DFT results

formula & symmetry & method & result \\
\hline
K3SbBi2O9 & #123 & PET-OMat-S (machine-learned potential) & unit cell volume (Z = 1) 224.6 Å³ \\
ordered LaCsSe0.25S0.75Te & #160 & r2SCAN meta-GGA & volume of the conventional unit cell (hexagonal axes, 48 atoms) 1847 Å³ \\
ordered CdSi0.5Ge0.5P1.5As0.5 & #1 & r2SCAN meta-GGA & unit cell volume 180.0 Å³; number of atoms in the cell 8 \\
Mg9V10O24 & P-1 & r2SCAN+U & cell volume V 454.1 Å³; number of formula units Z 1 \\
Mg6SO3Se2 & P1 & SCAN+rVV10 & unit cell volume (12 atoms) 204.3 Å³ \\
W2InRbO8 & #164 & HSE06 hybrid DFT & volume of the conventional unit cell (12 atoms) 233.9 Å³ \\
Li2MnSnSe4 & Pmn21 & r2SCAN+rVV10 & volume of the conventional unit cell 400.8 Å³; number of atoms in the cell 16; volume per atom 25.05 Å³ \\
ZnAs2Br2 & #166 & rev-vdW-DF2 & volume of the unit cell (hexagonal axes) 386.4 Å³; number of formula units Z 3; volume per atom 25.76 Å³ \\